{"formula": "Al4P3Sb", "sg": "#160", "xc": "DFT-PBEsol", "unit cell volume (hexagonal axes) [Å³]": 537.5, "number of formula units Z": 3}
{"formula": "In2Al2P3Sb", "sg": "R3m", "xc": "r²SCANh", "unit cell volume (hexagonal axes) [Å³]": 601.2, "number of atoms in the cell": 24}
{"formula": "TiZr3SSe7", "sg": "P3m1", "xc": "HSE06+D3", "unit cell volume [Å³]": 296.4, "number of atoms in the cell": 12}
{"formula": "Hf3As", "sg": "C2/c", "xc": "DFT (r2SCAN)", "unit cell volume [Å³]": 1276, "number of atoms in the cell": 64}
{"formula": "Ba5Nb2O10", "sg": "Pm", "xc": "DFT (r2SCAN)", "unit cell volume (17 atoms) [Å³]": 292.4}
{"formula": "VHfTaO6", "sg": "#102", "xc": "DFT (r2SCAN)", "unit cell volume (Z = 2) [Å³]": 208.2}
{"formula": "ScMgPtGa", "sg": "#216", "xc": "DFT-PBE", "unit cell volume (16 atoms) [Å³]": 270.4}
{"formula": "Rh2Pt4In7Sn", "sg": "#6", "xc": "PET-OMat-S (machine-learned potential)", "unit cell volume [Å³]": 301.6, "number of formula units Z": 1}
{"formula": "Cd5Be3Te8", "sg": "#8", "xc": "DFT-PBE", "unit cell volume [Å³]": 978.7, "number of formula units Z": 2}
{"formula": "CsPbCl3", "sg": "#63", "xc": "DFT (LDA)", "remark": "doubtful: it relaxed to a cell whose proportions differ from the given one's by over 8%", "unit cell volume (20 atoms) [Å³]": 607.0}
{"formula": "tetragonal PdF2", "xc": "DFT-PBEsol", "remark": "doubtful: a missing or small moment may come from starting with too little spin, or none", "unit cell volume (6 atoms) [Å³]": 81.11}
{"formula": "Rb4AuI2Cl", "sg": "#10", "xc": "PBEsol+D3", "unit cell volume [Å³]": 339.0, "number of atoms in the cell": 8, "volume per atom [Å³]": 42.38}
{"formula": "Si2P2O", "sg": "#36", "xc": "DFT-PBEsol", "unit cell volume (20 atoms) [Å³]": 359.6}
{"formula": "Hf3PtZn2", "sg": "#164", "xc": "DFT (r2SCAN)", "unit cell volume (Z = 1) [Å³]": 107.5}
{"formula": "Rb2BrCl", "sg": "#166", "xc": "r²SCAN+rVV10", "unit cell volume (hexagonal axes) [Å³]": 450.1, "number of formula units Z": 3}
{"formula": "HfAuSiP", "sg": "#129", "xc": "PET-OMAD-S (machine-learned potential)", "unit cell volume [Å³]": 131.2, "number of atoms in the cell": 8}
{"formula": "TlBiS2", "sg": "#194", "xc": "SevenNet-0 (machine-learned potential)", "unit cell volume (Z = 2) [Å³]": 223.0, "volume per atom [Å³]": 27.88}
{"formula": "NiGa2S4", "sg": "#164", "xc": "r²SCAN+rVV10", "unit cell volume (Z = 1) [Å³]": 135.8}
{"formula": "rock-salt CsF", "sg": "Fm-3m", "xc": "DFT-PBEsol", "unit cell volume (8 atoms) [Å³]": 211.2}
{"formula": "HfSnTe2", "sg": "#99", "xc": "BEEF-vdW", "unit cell volume (Z = 1) [Å³]": 110.7}
{"formula": "Ga2AlSb3", "sg": "#119", "xc": "DFT-PBEsol", "unit cell volume (Z = 2) [Å³]": 346.1, "volume per atom [Å³]": 28.84}
{"formula": "Mo5O12", "sg": "#60", "xc": "hybrid DFT (HSE06)", "unit cell volume (68 atoms) [Å³]": 1210}
{"formula": "Cd3B2S6", "sg": "#148", "xc": "r²SCAN+rVV10", "unit cell volume (hexagonal axes, 33 atoms) [Å³]": 729.3}
{"formula": "rock-salt CdTe", "xc": "DFT-PBE", "unit cell volume (8 atoms) [Å³]": 232.4}
{"formula": "Cu2Al3", "sg": "#166", "xc": "EAM (force field)", "remark": "doubtful: it relaxed to a cell whose proportions differ from the given one's by over 8%", "unit cell volume (hexagonal axes, 15 atoms) [Å³]": 222.9}
{"formula": "TaMoN", "sg": "#119", "xc": "PET-OMAD-S (machine-learned potential)", "unit cell volume [Å³]": 148.1, "number of formula units Z": 4}
{"formula": "Pb5C4Ge", "sg": "#119", "xc": "DFT (r2SCAN)", "unit cell volume [Å³]": 423.3, "number of atoms in the cell": 20}
{"formula": "Ca3NBi", "sg": "P63/mmc", "xc": "r²SCAN+D4+SOC", "unit cell volume [Å³]": 246.5, "number of atoms in the cell": 10, "volume per atom [Å³]": 24.65}
{"formula": "TiSOCl6", "sg": "#2", "xc": "PET-OMAD-S+D3(BJ) (machine-learned potential)", "unit cell volume [Å³]": 407.3, "number of formula units Z": 2}
{"formula": "NaYZr2O6", "sg": "#225", "xc": "MACE-MPA-0 (machine-learned potential)", "unit cell volume [Å³]": 567.4, "number of formula units Z": 4, "volume per atom [Å³]": 14.19}
{"formula": "cubic ScB12", "xc": "DFT (LDA)", "unit cell volume [Å³]": 391.2, "number of atoms in the cell": 52}
{"formula": "Sr23CuW7ReO48", "sg": "#1", "xc": "r²SCANh", "unit cell volume (80 atoms) [Å³]": 1172, "volume per atom [Å³]": 14.65}